DFT results

* V₂NiPd₃ [Pmm2, No. 25]: r2SCAN cell volume V 81.90 Å³, number of formula units Z 1
* 1T-palladium ditelluride: optB88-vdW unit-cell volume 79.57 Å³, number of formula units Z 1
* Mg₃ZnN [Pm3̄m, No. 221]: LDA unit cell volume (5 atoms) 73.72 Å³
* Hg₂Zn₂S₃Te [P3m1, No. 156]: PET-OMat-S (machine-learned potential) unit cell volume 204.4 Å³, number of formula units Z 1
* Ti2Rh2Co2ZnAl [Imma]: r2SCAN unit cell volume 414.3 Å³, number of formula units Z 4
* AlB2-type tantalum diboride: rev-vdW-DF2 unit cell volume 27.48 Å³, number of formula units Z 1
* B20 iron monosilicide: LDA unit cell volume (Z = 4) 84.11 Å³
* W4BeB4 [Amm2]: r2SCAN unit cell volume (36 atoms) 362.2 Å³
* LiO2 [Fm-3m]: r2SCAN volume of the unit cell (Z = 4) 95.34 Å³
* Co₃Pt [P4/mmm, No. 123]: MACE-MPA-0 (machine-learned potential) cell volume V (4 atoms) 49.33 Å³, volume per atom 12.33 Å³
* BaPd₄PtAs₃ [Cmcm, No. 63]: r2SCAN unit cell volume 684.0 Å³, number of atoms in the cell 36
* SnPbSi [Pm, No. 6]: PBE unit cell volume (Z = 4) 391.3 Å³
* UCuGa [P6₃/mmc, No. 194]: LDA unit-cell volume (Z = 2) 96.91 Å³
* Na₂CuVO₄ [Pc, No. 7]: r2SCAN unit cell volume 213.6 Å³, number of formula units Z 2
* TiTaCN [R3m, No. 160]: PW91 volume of the conventional unit cell (hexagonal axes, 12 atoms) 126.8 Å³
* Cu₃Ag [C2/m, No. 12]: r2SCAN volume of the unit cell 207.7 Å³, number of atoms in the cell 16, volume per atom 12.98 Å³
* Fe₂OF₃ [Amm2, No. 38]: r2SCAN+U unit cell volume 139.2 Å³, number of atoms in the cell 12, volume per atom 11.60 Å³
* Ba2LaNbO6 [P4/mmm]: PBE cell volume 170.4 Å³, number of atoms in the cell 10
* ScMn₆Al₆ [Imm2, No. 44]: r2SCAN unit-cell volume (26 atoms) 392.1 Å³
* K₃NaFeCl₆ [C2/m, No. 12]: r2SCAN+U+rVV10 volume of the unit cell (44 atoms) 1694 Å³, volume per atom 38.49 Å³
* hcp Ru [P63/mmc]: MACE-MPA-0 (machine-learned potential) volume of the conventional unit cell (2 atoms) 27.73 Å³
* Tl2Ru2O7 [Fd-3m]: r2SCAN unit cell volume 1067 Å³, number of formula units Z 8
* TlSc₂AsS₂ [P3̄m1, No. 164]: r2SCAN volume of the conventional unit cell (6 atoms) 134.8 Å³, volume per atom 22.46 Å³
* LuAl₂GaO₆ [R3, No. 146]: r2SCAN unit cell volume (hexagonal axes) 296.9 Å³, number of atoms in the cell 30
* MgTlCl₃ [Pm3̄m, No. 221]: PBEsol volume of the conventional unit cell 119.7 Å³, number of atoms in the cell 5
* InAlP2 [Cm]: r2SCAN cell volume V (16 atoms) 367.2 Å³
* YPdGa₂ [Cmcm, No. 63]: PBEsol volume of the unit cell 286.3 Å³, number of atoms in the cell 16, volume per atom 17.89 Å³
* V7Cr2B2C7 [Cmmm]: PBE unit cell volume (36 atoms) 319.0 Å³, volume per atom 8.860 Å³
* YCrO₄F [C2/m, No. 12]: r2SCAN cell volume (28 atoms) 418.0 Å³
* Ag5GaSi2O8 [P-4]: r2SCAN unit cell volume 217.8 Å³, number of atoms in the cell 16
* In3GaAs4 [P3m1]: PET-OMAD-S (machine-learned potential) cell volume V 215.3 Å³, number of formula units Z 1
* Ti2ZrS4Se2 [P3m1]: optPBE-vdW volume of the unit cell 199.4 Å³, number of formula units Z 1, volume per atom 22.15 Å³